MnAlSi in I4mm was studied in rVV10, where its cell volume (Z = 2) equals 73.48 Å³.
Within PBEsol, MnB4 in Immm is found to have a cell volume (Z = 2) of 72.12 Å³.
Within r2SCAN-L, USi3 in Pm-3m is found to have a cell volume of 65.36 Å³ and a number of formula units Z of 1.
Within r²SCAN, La2AlWN5 in Imm2 is found to have a cell volume (18 atoms) of 259.9 Å³ and a volume per atom of 14.44 Å³.
MoP in P-6m2 was studied in r²SCAN, where its cell volume equals 28.87 Å³, its number of formula units Z equals 1 and its volume per atom equals 14.43 Å³.
Within PET-MAD-S 1.6 (machine-learned potential), B2 RuAl in Pm-3m is found to have a cell volume (2 atoms) of 26.48 Å³.
Within r²SCAN, ZnNiS2 in Pc is found to have a cell volume (8 atoms) of 148.0 Å³ and a volume per atom of 18.50 Å³.
Sr2FeCoN4 in Cmc21 was studied in optPBE-vdW, where its cell volume (32 atoms) equals 454.2 Å³ and its volume per atom equals 14.19 Å³.
MoS2 in P-62c was studied in r2SCAN+D4, where its cell volume (42 atoms) equals 794.2 Å³.
ScGe in Cmcm was studied in WC, where its cell volume equals 149.2 Å³ and its number of formula units Z equals 4.
Ag2CdSnTe4 in I-4 was studied in HSEsol, where its cell volume (Z = 2) equals 523.5 Å³ and its volume per atom equals 32.72 Å³.
alpha-NaFeO2-type LiNiO2 was studied in PBE, where its cell volume (hexagonal axes, Z = 3) equals 103.0 Å³ and its volume per atom equals 8.585 Å³.
C10H11N3OS in P-1 was studied in r2SCAN+rVV10, where its cell volume equals 504.4 Å³, its number of formula units Z equals 2 and its volume per atom equals 9.700 Å³.
Within r²SCAN, SrPd2Ag4 in I4/mmm is found to have a cell volume (Z = 2) of 268.5 Å³.
Within PET-OMAD-S (machine-learned potential), HfZr2CN2 in P3m1 is found to have a cell volume (6 atoms) of 71.74 Å³.
Within optB88-vdW, NbSSe in R3m is found to have a cell volume (hexagonal axes, 18 atoms) of 382.7 Å³ and a volume per atom of 21.26 Å³.
NiGe3 in Im-3 was studied in PBEsol, where its cell volume equals 564.8 Å³, its number of formula units Z equals 8 and its volume per atom equals 17.65 Å³.
CdAl2P4H4 in I-4 was studied in HSEsol, where its cell volume equals 384.8 Å³ and its number of formula units Z equals 2.
ZnSe in P63mc was studied in PBEsol, where its cell volume equals 447.1 Å³ and its number of atoms in the cell equals 20.
Within r²SCAN, KAgF4 in I4/mcm is found to have a cell volume of 394.6 Å³ and a number of atoms in the cell of 24.
Within r2SCANh, CaGa2S3Se in P1 is found to have a cell volume of 169.8 Å³, a number of atoms in the cell of 7 and a volume per atom of 24.26 Å³.
TiNiAl2 in I4/mmm was studied in MACE-MPA-0 (machine-learned potential), where its cell volume equals 110.2 Å³ and its number of atoms in the cell equals 8.
Within N12, ordered Zr0.5Hf0.5O2 in I41/a is found to have a cell volume (24 atoms) of 260.9 Å³.
NbV2W9 in Immm was studied in HSE06, where its cell volume (Z = 2) equals 371.6 Å³.